First-principles data

Ca3InO in P63/mmc; DFT-PBEsol; volume of the conventional unit cell (10 atoms) 232.2 Å³
Cs12O3Te2 in P21/m; r²SCAN+rVV10; conventional cell volume (Z = 2) 1629 Å³; volume per atom 47.92 Å³
PtSnTe in Pbca; DFT-r2SCAN; unit cell volume (Z = 8) 571.2 Å³; volume per atom 23.80 Å³
AgLuSe2 in P-421m; DFT-r2SCAN; volume of the unit cell (8 atoms) 187.9 Å³; volume per atom 23.49 Å³
diphosphorus trisulfide in P21/c; rev-vdW-DF2; unit cell volume (Z = 4) 436.9 Å³
YSF in P-6m2; DFT-r2SCAN; unit cell volume (Z = 1) 50.58 Å³
GaLa6Lu in Fm-3m; DFT-PBEsol; unit-cell volume (Z = 4) 967.0 Å³
ZnInAlS4 in I-4; r²SCAN+rVV10; volume of the unit cell (14 atoms) 311.9 Å³
AsGa3InN3 in P3m1; MACE-MPA-0 (machine-learned potential); unit cell volume (8 atoms) 136.0 Å³
Al3Bi2GaSb2 in Fmm2; PBEsol+D3(BJ); conventional cell volume (32 atoms) 939.8 Å³
KNaTeO3 in P3; MACE-MPA-0 (machine-learned potential); unit cell volume 221.2 Å³; number of atoms in the cell 12
Al4GaNPAs3 in Cm; DFT-r2SCAN; volume of the conventional unit cell (Z = 2) 389.9 Å³
Ba4HfO12Sn3 in R-3m; MACE-MPA-0 (machine-learned potential); unit cell volume (hexagonal axes, Z = 3) 939.8 Å³
Be5Hg2S7 in I-4m2; DFT-HSE06; unit-cell volume 478.9 Å³; number of atoms in the cell 28; volume per atom 17.10 Å³
CaF6FeTl in P-31c; PBE+U; unit-cell volume (Z = 2) 289.8 Å³
SSe3Ti2 in P3m1; PBE+D3(BJ); unit cell volume 244.9 Å³; number of formula units Z 2